Calculated properties

r2SCAN with HSE06 band edges run on Zn2GeSiN4 [I-4], Si vacancy (remark: further charges may be stable) finished: E(-3/-4) - E_VBM = 3.74 eV, E_CBM - E(-3/-4) = 0.27 eV
DFT (PBEsol) run on KNaZnO2 [C2/c, no. 15], (001) slab, 4.4 Å film finished: E_vac − E_VBM = 3.7 eV
SCAN+rVV10 run on CoPtCuAl3 [Pmm2] finished: calculated energy gap = 0.0 eV
r2SCAN meta-GGA run on TiNb2Ir5 [Pbam, no. 55], 193Ir Mössbauer resonance finished: mean IS (vs. metallic Ir) = 0.78 mm/s
r2SCAN+rVV10 with HSE06 band edges run on Ni(111)/zircon-structured HfSiO4(101) interface finished: electron Schottky barrier = 3.73 eV
r2SCAN meta-GGA run on CuInTi4Se8 [R3m, no. 160] finished: E_form = -1.1 eV/atom
BLYP run on skutterudite EuRu4Sb12 finished: magnetic moment per atom = 0.4 μ_B/atom [expt.: saturation moment per atom = 0.429 μB (filled skutterudite, single crystal, printed per Eu)]
r2SCAN+rVV10 run on CdZnTeSe [R3m] finished: calculated density = 5.65 g cm⁻³, energy relative to the most stable decomposition products = 32 meV per atom, cohesive energy per atom = 2.70 eV/atom
r2SCAN meta-GGA run on BaSr6Ag2 [C2/m] finished: cell volume per atom = 49 Å3/atom
r2SCAN+rVV10 run on a-In–Ge–Se–S (14 at.% In, 22 at.% Ge, 6 at.% Se and 58 at.% S) (remark: a learned potential made the glass; its conductivities tend to be high) finished: Cahill-Pohl lower limit to the thermal conductivity at 300 K = 0.40 W m⁻¹ K⁻¹, Cahill-Pohl minimum thermal conductivity at high temperature = 0.42 W m⁻¹ K⁻¹, longitudinal sound velocity = 3.11 km/s, shear sound velocity = 1.73 km/s
r2SCAN meta-GGA run on Ca2RuO4 [P2_1/c, no. 14] finished: per-axis rms displacement of Ca atoms from equilibrium at 0 K = 0.051 Å, per-axis rms displacement of Ru atoms from equilibrium at 0 K = 0.030 Å, per-axis rms displacement of O atoms from equilibrium at 0 K = 0.059 Å
HSE06 hybrid DFT run on MnTiF6 [Fm-3m, no. 225], -1% uniaxial strain along [111] finished: cell volume per atom = 16 Å3/atom
r2SCAN meta-GGA run on HoCoSi [Pnma, no. 62] (remark: metallic, and in good metals electrons carry most of the heat) finished: Pugh's ratio B/G = 1.60, longitudinal wave velocity = 4.67 km/s, shear sound velocity = 2.73 km/s, average speed of sound = 3.03 km/s, characteristic Debye temperature Θ = 355 K, minimum lattice thermal conductivity = 0.87 W m⁻¹ K⁻¹
TASK run on InSiTe3, 2D slab, -3% biaxial strain in its plane (remark: doubtful) finished: harmonic average of the effective mass of holes over crystal directions = 0.324 mₑ
HSE06 hybrid DFT run on BaDy2O4 [Pnma] (remark: 4f levels left out) finished: calculated lowest direct bandgap = 4.75 eV
r2SCAN meta-GGA run on Mn2ZnC [R-3m, no. 166] finished: modulus of rigidity = 83 GPa
HSE06+SOC run on HfCuGe [I4/mmm, no. 139], n-type conduction finished: Seebeck coefficient at 300 K and a carrier concentration of 1e+18 cm⁻³ = -2 uV/K, Seebeck coefficient at 300 K and a carrier concentration of 1e+19 cm⁻³ = -2 uV/K, Seebeck coefficient at 300 K and a carrier concentration of 1e+20 cm⁻³ = -2 uV/K, Seebeck coefficient at 300 K and a carrier concentration of 1e+21 cm⁻³ = -1 uV/K
r2SCAN+U run on TlAgCu2F8 [I422, no. 97] finished: electric field gradient Vzz at Tl = 3.08 ×10²¹ V/m², EFG asymmetry (Tl) = 0.00, electric field gradient Vzz at Ag = 3.67 ×10²¹ V/m², EFG asymmetry (Ag) = 0.00, electric field gradient Vzz at Cu = -16.7 ×10²¹ V/m², EFG asymmetry (Cu) = 0.06
r2SCAN+rVV10 run on CsTlSeO4 [I-4, no. 82] finished: Cs 5p PDOS per atom integrated over occupied states = 6.0, occupied Cs 5p band center relative to the valence band maximum = -6.53 eV, Tl 6s PDOS per atom integrated over occupied states = 1.9, occupied Tl 6s band center relative to the valence band maximum = -2.45 eV, Tl 6p PDOS per atom integrated over occupied states = 0.5, occupied Tl 6p band center relative to the valence band maximum = -3.09 eV
r2SCAN meta-GGA run on GaP, Te-H pair (Te_P–H_i) (remark: Te_P–H_i(+2) is lower with its parts further apart) finished: binding energy Eb for Te_P^{+1} + H_i^{+1} -> (Te_P-H_i)^{+2} (energy released on pairing) = -0.46 eV
r2SCAN+rVV10 run on tetragonal TiAl(110)/rhombohedral Ba2NF(10-14) stack finished: shortest distance across the interface = 1.85 Å, interface dipole barrier = 3.17 eV
PET-OMat-S (machine-learned potential) run on Ba2Sr2Cu [P4/mmm, no. 123] finished: E_form = 0.0 eV/atom
OFR2 run on TaCoIrNi [Pmmm, no. 47] finished: calculated energy gap = 0.0 eV
r2SCAN+rVV10 run on Dy(OH)2Cl [P2_1/m, no. 11] (remark: 4f levels left out) finished: convex hull distance ΔE_hull = 0.0 meV per atom, calculated density = 5.58 g cm⁻³